Computed values

At the r²SCAN level, La3LuO6 (space group Cm) (remark: doubtful: the cell and its end members may not have kept one structure) shows an energy of mixing from Lu2O3 and La2O3 in the P-3m1 structure of 33.22 meV/atom.
According to PET-OMat-S (machine-learned potential), spinel nickel germanate (P = 4 GPa) has a lowest optical phonon at the zone centre (negative if imaginary) of 154.9 cm⁻¹.
At the r²SCAN level, FeRu6Al5 (space group Immm) shows a nearest neighbours (Fe–Ru) of 2.55 Å and a nearest neighbours (Ru–Al) of 2.56 Å.
According to HSE, KSbTeSe (space group P3m1) has a calculated band gap of 1.23 eV.
At the r²SCAN level, Sr2CaTaO6 (space group C2/m) shows a calculated whole band gap of the insulating spin of 5.07 eV.
According to r2SCAN+rVV10, Sr5Sb3F (space group I4/mcm) (remark: without LO-TO splitting) has a top optical phonon of 278 cm⁻¹.
According to r²SCAN, Mo2FeNi (space group P4/mmm) has a reflectance (450 nm) of 61 %, a reflectance (550 nm) of 62 %, a reflectance (633 nm) of 62 % and a reflectance (650 nm) of 62 %.
According to PET-OMat-S (machine-learned potential), LaPdSb (space group F-43m) has a lowest optical phonon at the zone centre (negative if imaginary) of 103.9 cm⁻¹.
According to r²SCAN, Ti3MoRh (space group Cmcm) has a bulk modulus of 140 GPa.
At the r2SCAN+rVV10 level, Zr2PS2 (space group R-3m) shows a bulk modulus of 52 GPa.
At the GGA-PBEsol level, LaScAl2O6 (space group Imm2) (biaxial ε_∥ = -0.8%, (001) plane) shows a mean electron mass of 1.61 electron masses.
According to r2SCAN+rVV10, orthorhombic BaCl2(100) with a cubic LaBi(100) overlayer has a shortest distance across of 2.82 Å and an interface dipole of -0.0252 eV.